DFT results

formula & symmetry & expt. & functional & formation energy per atom [eV atom⁻¹] \\
\hline
CuCl2 & I-42d, No. 122 & CuCl2 (C2/m): formation enthalpy = -220.1 kJ/mol, or -0.7604 eV/atom (298 K) & r²SCAN+U & -0.65 \\